First-principles data

GFN1-xTB (tight binding) predicts that ZB InAs has a unit cell volume (8 atoms) of 225.3 Å³.
GGA-PBEsol gives Ag5NiSn2 (R3m) a volume of the conventional unit cell (hexagonal axes) of 413.6 Å³, a number of formula units Z of 3 and a volume per atom of 17.23 Å³.
r²SCAN gives calcite-type CdCO3 a unit-cell volume (hexagonal axes) of 347.5 Å³ and a number of atoms in the cell of 30.
PET-OMAD-S+D3(BJ) (machine-learned potential) predicts that Sn4TiS4Se6 (P3m1) has a unit-cell volume (Z = 1) of 328.3 Å³.
r²SCAN gives La6NiRhIr2 (R3) a volume of the unit cell (hexagonal axes, Z = 3) of 883.5 Å³.
HSE predicts that Y3NiGa3Si2 (P-62m) has a cell volume (9 atoms) of 167.8 Å³.
r²SCAN predicts that KAcO2 (C2/c) has a cell volume of 631.7 Å³ and a number of formula units Z of 8.
GAM gives YCu3AgZn2 (Fmm2) a cell volume of 469.4 Å³ and a number of atoms in the cell of 28.
PET-OMat-S (machine-learned potential) predicts that γ''-Ni3Nb (I4/mmm) has a unit cell volume of 99.13 Å³, a number of atoms in the cell of 8 and a volume per atom of 12.39 Å³.
r²SCAN+rVV10 predicts that CaBr2 (P-3m1) has a unit cell volume (Z = 1) of 96.48 Å³.
r²SCAN predicts that Sr2MgIn (P4/mmm) has a volume of the unit cell of 138.1 Å³ and a number of atoms in the cell of 4.
r²SCAN+rVV10 predicts that Al5As3Se3 (Pmm2) has a unit cell volume of 261.6 Å³ and a number of formula units Z of 1.
r²SCAN predicts that BaCoN (P42/mmc) has a unit cell volume (Z = 2) of 113.6 Å³.
r²SCAN-L gives Al4NP3 (R3m) a volume of the conventional unit cell (hexagonal axes, 24 atoms) of 423.9 Å³.
r²SCAN+D3(BJ) predicts that NbRu7 (Fmm2) has a unit cell volume (Z = 4) of 442.1 Å³.
LDA gives Ga2SbTe2Se2 (Cm) a unit cell volume of 382.0 Å³ and a number of atoms in the cell of 14.
LAK gives BaHSeI (P63mc) a unit cell volume (8 atoms) of 293.0 Å³ and a volume per atom of 36.62 Å³.
GGA-PBEsol predicts that MnCoNi2 (Pmmm) has a cell volume V of 42.71 Å³ and a number of atoms in the cell of 4.
PET-OMat-S (machine-learned potential) gives ordered Ge0.25Si0.75O2 (C2) a unit cell volume of 367.7 Å³ and a number of atoms in the cell of 24.
r²SCAN gives RbAu2As (Cmcm) a volume of the conventional unit cell (16 atoms) of 495.3 Å³.
r²SCAN predicts that Zr2Mo3WO16 (P1) has a volume of the unit cell of 287.4 Å³, a number of formula units Z of 1 and a volume per atom of 13.06 Å³.
SevenNet-l3i5 (machine-learned potential) gives Y4Sb2S3 (P-6m2) a volume of the conventional unit cell of 251.2 Å³ and a number of formula units Z of 1.
r²SCAN gives Ta4Ni3B2 (P-62m) a unit cell volume (Z = 1) of 114.4 Å³ and a volume per atom of 12.71 Å³.
r²SCAN gives Mg3MoN4 (P1) a unit cell volume (24 atoms) of 245.3 Å³ and a volume per atom of 10.22 Å³.